We ran r²SCAN+rVV10 on hexagonal WMoS₄ [P6̄m2, hexagonal] (temperature: 300) and found that its lattice contribution to the thermal conductivity at room temperature, maximized over direction (Boltzmann equation, r2SCAN functional) is 144.68 W m-1 K-1, its average lattice thermal conductivity κ_L at room temperature without isotope scattering (Boltzmann transport equation, r2SCAN) is 123.93 W m-1 K-1, its r2SCAN BTE 4ph share of heat-carrying phonon scattering at room temperature is 3.1 %, its phonon mean free path at 50% cumulative lattice thermal conductivity at room temperature (BTE, r2SCAN) is 275.7 nm, its lattice thermal conductivity along the a axis at room temperature from the Boltzmann transport equation with r2SCAN is 144.68 W m-1 K-1 and its b-axis κ_l at room temperature obtained by solving the BTE with the r²SCAN functional is 144.68 W m-1 K-1. We ran r²SCAN+rVV10 on Ag2HgGeTe4 [I-4] and found that its lattice contribution to the thermal conductivity at room temperature, maximized over direction (Boltzmann equation, r2SCAN functional) is 0.43 W m-1 K-1. When orthorhombic CuAlTeS [I2₁2₁2₁, orthorhombic] is calculated with r²SCAN, the lattice contribution to the thermal conductivity at room temperature, maximized over direction (Boltzmann equation, r2SCAN functional) is 4.01 W m-1 K-1. We ran r²SCAN on Zn2Si2AsP3 [C2] and found that its lattice contribution to the thermal conductivity at room temperature, maximized over direction (Boltzmann equation, r2SCAN functional) is 25.14 W m-1 K-1. When tetragonal BeB₂O₄ [I4̄, tetragonal] (temperature: 300) is calculated with r²SCAN, the lattice contribution to the thermal conductivity at room temperature, maximized over direction (Boltzmann equation, r2SCAN functional) is 175.13 W m-1 K-1, the average lattice thermal conductivity κ_L at room temperature without isotope scattering (Boltzmann transport equation, r2SCAN) is 152.59 W m-1 K-1, the r2SCAN BTE 4ph share of heat-carrying phonon scattering at room temperature is 1.4 %, the phonon mean free path at 50% cumulative lattice thermal conductivity at room temperature (BTE, r2SCAN) is 140.0 nm, the lattice thermal conductivity along the a axis at room temperature from the Boltzmann transport equation with r2SCAN is 133.72 W m-1 K-1 and the b-axis κ_l at room temperature obtained by solving the BTE with the r²SCAN functional is 133.72 W m-1 K-1. When monoclinic Y₃AgCuAuTe₆ [Cm, monoclinic] is calculated with r²SCAN, the lattice contribution to the thermal conductivity at room temperature, maximized over direction (Boltzmann equation, r2SCAN functional) is 1.02 W m-1 K-1. We ran r²SCAN on rhombohedral Lu₂(CN₂)₃ (lutetium carbodiimide) [R3̄c, rhombohedral] and found that its lattice contribution to the thermal conductivity at room temperature, maximized over direction (Boltzmann equation, r2SCAN functional) is 4.68 W m-1 K-1. We ran r²SCAN+rVV10 on ZrSnSe4 [Imm2] and found that its lattice contribution to the thermal conductivity at room temperature, maximized over direction (Boltzmann equation, r2SCAN functional) is 5.23 W m-1 K-1 and its relative increase in κ_ph at room temperature with all elements monoisotopic (r²SCAN including dispersion forces) is 1.18 %.